crystal, space group, method, lowest optical phonon at the zone centre (negative if imaginary) [cm⁻¹]
Sr6ZrO8, Fm-3m, vdW-DF, 65.98